Crystal	Symmetry	Method	Remark	Result
Ni5As	C2/m	r²SCAN	-	energy above hull 63 meV/atom; cohesive energy 4.42 eV/atom; states at Fermi level 1.05 per eV per atom; unenhanced Sommerfeld coefficient 14.82 mJ/(mol K²); density 9.23 g/cm³
Zr4Ga5Al	P4/m	r²SCAN	-	energy above hull 91 meV/atom; cohesive energy 4.65 eV/atom; states at Fermi level 0.49 per eV per atom; unenhanced Sommerfeld coefficient 11.7 mJ/(mol K²); density 6.68 g/cm³
BaZn$_2$AlSn	I4mm	r²SCAN	-	energy above hull 34 meV/atom; cohesive energy 2.74 eV/atom; states at Fermi level 0.34 per eV per atom; unenhanced Sommerfeld coefficient 4.00 mJ/(mol K²); density 5.69 g/cm³; formation energy with spin-orbit coupling -0.373 eV/atom
MgHf2Sn	P4/mmm	r²SCAN	-	energy above hull 102 meV/atom; cohesive energy 4.61 eV/atom; states at Fermi level 0.69 per eV per atom; unenhanced Sommerfeld coefficient 6.48 mJ/(mol K²); density 9.82 g/cm³; formation energy with spin-orbit coupling -0.186 eV/atom
TmCuSn	P6$_3$/mmc	r²SCAN	4f levels left out	energy above hull 87 meV/atom; states at Fermi level 0.29 per eV per atom; unenhanced Sommerfeld coefficient 2.04 mJ/(mol K²); density 9.31 g/cm³; formation energy with spin-orbit coupling -0.590 eV/atom
Ti2Au6Zn	C2/m	r²SCAN	-	energy above hull 39 meV/atom; cohesive energy 3.83 eV/atom; states at Fermi level 0.41 per eV per atom; unenhanced Sommerfeld coefficient 8.73 mJ/(mol K²); density 14.77 g/cm³; formation energy with spin-orbit coupling -0.374 eV/atom
Ba2EuReO6	Fm-3m	r²SCAN	-	energy above hull 0.0 meV/atom; cohesive energy 5.84 eV/atom; states at Fermi level 0.46 per eV per atom; unenhanced Sommerfeld coefficient 10.9 mJ/(mol K²); density 7.66 g/cm³; formation energy with spin-orbit coupling -2.759 eV/atom
Ag$_2$InSn	Amm2	r²SCAN	-	energy above hull 94 meV/atom; cohesive energy 2.80 eV/atom; states at Fermi level 0.33 per eV per atom; unenhanced Sommerfeld coefficient 3.16 mJ/(mol K²); density 8.64 g/cm³; formation energy with spin-orbit coupling 0.053 eV/atom
Ta$_4$BTe$_8$	Pbam	r2SCAN+rVV10	-	energy above hull 0.0 meV/atom; cohesive energy 5.07 eV/atom; states at Fermi level 0.25 per eV per atom; unenhanced Sommerfeld coefficient 7.5 mJ/(mol K²); density 8.53 g/cm³; formation energy with spin-orbit coupling -0.473 eV/atom
AgInGa4	C2/m	r²SCAN	-	energy above hull 100 meV/atom; cohesive energy 2.69 eV/atom; states at Fermi level 0.36 per eV per atom; unenhanced Sommerfeld coefficient 5.10 mJ/(mol K²); density 7.11 g/cm³
Ca$_5$RhPd$_4$	P4/mmm	r²SCAN	-	energy above hull 40 meV/atom; cohesive energy 3.81 eV/atom; states at Fermi level 0.34 per eV per atom; unenhanced Sommerfeld coefficient 8.0 mJ/(mol K²); density 5.76 g/cm³
Y$_4$FePd	C2/c	r²SCAN	-	energy above hull 118 meV/atom; cohesive energy 4.41 eV/atom; states at Fermi level 0.80 per eV per atom; unenhanced Sommerfeld coefficient 11.28 mJ/(mol K²); density 5.50 g/cm³
SrPd$_2$Ge	R$\bar{3}$m	r²SCAN	-	energy above hull 45 meV/atom; cohesive energy 4.16 eV/atom; states at Fermi level 0.50 per eV per atom; unenhanced Sommerfeld coefficient 4.68 mJ/(mol K²); density 7.09 g/cm³
TiTaSe$_4$	C2/m	r2SCAN+rVV10	-	energy above hull 3 meV/atom; cohesive energy 5.13 eV/atom; states at Fermi level 0.38 per eV per atom; unenhanced Sommerfeld coefficient 5.40 mJ/(mol K²); density 6.81 g/cm³; formation energy with spin-orbit coupling -1.117 eV/atom
CaLa$_2$In$_3$	P$\bar{3}$m1	r²SCAN	-	energy above hull 11 meV/atom; cohesive energy 3.48 eV/atom; states at Fermi level 0.58 per eV per atom; unenhanced Sommerfeld coefficient 8.16 mJ/(mol K²); density 6.06 g/cm³
Ca$_2$Au$_3$Zn$_4$Ge	P$\bar{4}$m2	r²SCAN	-	energy above hull 67 meV/atom; cohesive energy 2.90 eV/atom; states at Fermi level 0.37 per eV per atom; unenhanced Sommerfeld coefficient 8.8 mJ/(mol K²); density 8.47 g/cm³; formation energy with spin-orbit coupling -0.489 eV/atom